Calculated properties

Li2HfSe2S (Immm) was studied in r2SCAN shifted to the HSE06 gap, where its refractive index along the a axis at 589 nm equals 3.99, its index of refraction along b at a wavelength of 589 nm equals 2.98 and its c-axis refractive index at 589 nm equals 2.85.
MgMn2O4 (No. 8) was studied in r2SCAN+U shifted to the HSE06 gap, where its refractive index at 589 nm at 24° to the c axis equals 2.21, its refractive index at 589 nm in a direction 59° from the a axis equals 2.40 and its index of refraction along b at a wavelength of 589 nm equals 2.42.
Na3Cd3ReO8 (No. 166) was studied in r2SCAN shifted to the HSE06 gap, where its ordinary-ray index of refraction at a wavelength of 589 nm equals 2.47 and its c-axis refractive index at 589 nm equals 2.06.
Within r2SCAN+rVV10 shifted to the HSE06 gap, C6H7ClN2O2 (No. 2) is found to have a refractive index at 589 nm nearly normal to the ac plane of 1.50, a refractive index at 589 nm in a direction 9° from the a axis of 1.83 and a refractive index at 589 nm at 9° to the c axis of 2.09.
Ba2AmB6O12 (No. 148) was studied in r2SCAN shifted to the HSE06 gap, where its ordinary-ray index of refraction at a wavelength of 589 nm equals 1.83 and its c-axis refractive index at 589 nm equals 1.78.
Cs2Pd3Po4 (No. 69) was studied in r2SCAN+rVV10 shifted to the HSE06 gap, where its refractive index along the a axis at 589 nm equals 3.42, its index of refraction along b at a wavelength of 589 nm equals 3.48 and its c-axis refractive index at 589 nm equals 2.55.
In(NH3)2F3 (C2/m) was studied in r2SCAN+rVV10 shifted to the HSE06 gap, where its refractive index at 589 nm at 17° to the c axis equals 1.50, its index of refraction along b at a wavelength of 589 nm equals 1.50 and its refractive index at 589 nm in a direction 23° from the a axis equals 1.52.
Within r2SCAN+rVV10 shifted to the HSE06 gap, C16H16Cl2N4 (No. 2) is found to have a refractive index (589 nm, nearly ⊥ bc plane) of 1.66, a refractive index at 589 nm in a direction 15° from the b axis of 1.81 and a refractive index at 589 nm at 9° to the c axis of 2.02.
Within r2SCAN+rVV10 shifted to the HSE06 gap, Cs2SrU2S7 (I4/mmm) is found to have an ordinary-ray index of refraction at a wavelength of 589 nm of 2.95 and a c-axis refractive index at 589 nm of 2.89.
Within r2SCAN shifted to the HSE06 gap, BaAgScF6 (P-31c) is found to have an ordinary-ray index of refraction at a wavelength of 589 nm of 1.50 and a c-axis refractive index at 589 nm of 1.49.
Tl2AgCuCl4 (No. 121) was studied in r2SCAN+rVV10 shifted to the HSE06 gap, where its ordinary-ray index of refraction at a wavelength of 589 nm equals 2.16 and its c-axis refractive index at 589 nm equals 2.31.
Ga2PoS4 (No. 87) was studied in r2SCAN shifted to the HSE06 gap, where its ordinary-ray index of refraction at a wavelength of 589 nm equals 2.95 and its c-axis refractive index at 589 nm equals 2.43.